Computed values

When Ac2SnCl2 [P-3m1, #164] is calculated with r2SCAN+rVV10, the energy above hull is 12 meV/atom, the cohesive energy is 4.73 eV/atom, the density is 6.35 g/cm³ and the formation energy with spin-orbit coupling is -1.973 eV/atom.
When Tl3Ce2BiS6 [C2/m, #12] is calculated with r2SCAN+rVV10, the energy above hull is 1 meV/atom, the cohesive energy is 4.35 eV/atom, the density is 6.48 g/cm³ and the formation energy with spin-orbit coupling is -1.217 eV/atom.
When C20H36Sn2 [P-1, #2] is calculated with r2SCAN+rVV10, the energy above hull is 126 meV/atom, the cohesive energy is 4.30 eV/atom, the density is 1.70 g/cm³ and the formation energy with spin-orbit coupling is -0.074 eV/atom.
When Sr3LaTa3O12 [R3m, #160] is calculated with r2SCAN, the energy above hull is 33 meV/atom, the cohesive energy is 6.90 eV/atom, the density is 7.57 g/cm³ and the formation energy with spin-orbit coupling is -3.356 eV/atom.